Calculated properties

K2GeSe3 (space group #2); r²SCAN+rVV10; F_vib(50 K) 23 meV per atom; F_vib(100 K) 16 meV per atom; F_vib(200 K) -11 meV per atom; F_vib(298 K) -50 meV per atom; F_vib(600 K) -211 meV per atom; F_vib(1000 K) -484 meV per atom
potassium molybdate(VI) (space group #12); r2SCAN; F_vib(50 K) 57 meV per atom; F_vib(100 K) 53 meV per atom; F_vib(200 K) 36 meV per atom; F_vib(298 K) 11 meV per atom; F_vib(600 K) -104 meV per atom; F_vib(1000 K) -312 meV per atom
PdCrO4 (space group #65); r2SCAN; F_vib(50 K) 77 meV per atom; F_vib(100 K) 77 meV per atom; F_vib(200 K) 71 meV per atom; F_vib(298 K) 59 meV per atom; F_vib(600 K) -12 meV per atom; F_vib(1000 K) -160 meV per atom
AuP (space group Imma); r2SCAN; F_vib(50 K) 39 meV per atom; F_vib(100 K) 33 meV per atom; F_vib(200 K) 10 meV per atom; F_vib(298 K) -22 meV per atom; F_vib(600 K) -161 meV per atom; F_vib(1000 K) -403 meV per atom
Ba2AuSb (space group Fm-3m); r²SCAN+rVV10; F_vib(50 K) 10 meV per atom; F_vib(100 K) -2 meV per atom; F_vib(200 K) -41 meV per atom; F_vib(298 K) -93 meV per atom; F_vib(600 K) -296 meV per atom; F_vib(1000 K) -626 meV per atom
Pb3Zn3(TeO6)(PO4)2 (space group P321); r2SCAN; F_vib(50 K) 70 meV per atom; F_vib(100 K) 67 meV per atom; F_vib(200 K) 54 meV per atom; F_vib(298 K) 33 meV per atom; F_vib(600 K) -65 meV per atom; F_vib(1000 K) -249 meV per atom
CaAgInF6 (space group #102); r2SCAN; F_vib(50 K) 42 meV per atom; F_vib(100 K) 38 meV per atom; F_vib(200 K) 20 meV per atom; F_vib(298 K) -6 meV per atom; F_vib(600 K) -129 meV per atom; F_vib(1000 K) -350 meV per atom
Mg3CdS4 (space group #215); r2SCAN; F_vib(50 K) 42 meV per atom; F_vib(100 K) 39 meV per atom; F_vib(200 K) 25 meV per atom; F_vib(298 K) 0.0 meV per atom; F_vib(600 K) -115 meV per atom; F_vib(1000 K) -326 meV per atom